Computed values

We ran DD-RSH-CAM on N on Te's site in CsLiHgTe2 (I-4m2) and found that its (+/0) level relative to the valence band maximum is 0.14 eV, its (+/0) level's depth below the conduction band minimum is 1.82 eV, its (0/-) level relative to the valence band maximum is 1.62 eV and its (0/-) level's depth below the conduction band minimum is 0.34 eV. We ran DFT (PBEsol) on K4Li3AgSe4 (I-42m) (remark: doubtful) and found that its m_h* (harmonic average over directions) is 0.667 m_0. We ran r²SCAN+rVV10 on Ag(PF6)2 (P-1) and found that its energy above hull (E_hull) is 18 meV per atom, its cohesive energy per atom is 3.91 eV atom⁻¹ and its crystallographic density D_x is 3.73 g/cc. When orthorhombic Br6C18 (Fdd2) is calculated with evGW@r²SCAN, the calculated E_g^dir is 3.138 eV. When orthorhombic Au6Pd5Zr (Immm) is calculated with r2SCAN meta-GGA, the interband ε_2 at 3 eV is 13 and the interband ε_2 at 5 eV is 6.1. When orthorhombic CrCuRb2S4 (Fddd) is calculated with r²SCAN+rVV10, the m(Cu) is -0.09 Bohr magnetons, the m(Cr) is 1.21 Bohr magnetons and the m(S) is -0.05 Bohr magnetons. We ran r²SCAN+U+rVV10 on triclinic AgBrCl3Fe (P1) and found that its average atomic basin volume of silver from Bader analysis is 23.2 Å3, its average atomic basin volume of iron from Bader analysis is 11.5 Å3, its average atomic basin volume of bromine from Bader analysis is 36.1 Å3 and its average atomic basin volume of chlorine from Bader analysis is 31.4 Å3. We ran HSE06 hybrid DFT on monoclinic AgAs2CuRb4 (C2/m) and found that its calculated energy band gap is 1.80 eV. When F_i (q = 0) in monoclinic AsAuO3 (C2/m) (30 atoms per supercell, pure elements as reference) is calculated with HSE06 hybrid DFT (remark: doubtful: it includes the strain energy of another functional's geometry), the ΔE_f is 0.24 eV. When rhombohedral H6Na4Ru (R-3c) (spin polarisation off) is calculated with r²SCAN+rVV10, the calculated direct gap E_g^dir is 2.42 eV. We ran r²SCAN with HSE06 band edges on Cl_O in triclinic La4O12Zr3 (P1) (at (0.66, 0.49, 0.18) on Wyckoff site 1a, growth optimized to form this defect) and found that its defect formation energy of the +1 charge state for E_F at the valence band edge is -2.30 eV, its defect formation energy of the 0 charge state for E_F at the valence band edge is 1.97 eV and its defect formation energy of the -1 charge state for E_F at the valence band edge is 6.70 eV. When a-Zr0.62Ta0.24Hf0.14O2.12 is calculated with r²SCAN+rVV10 (remark: a learned potential made the glass), the harmonic heat capacity at 500 K is 0.435 J/g·K and the harmonic heat capacity at 600 K is 0.450 J/g·K.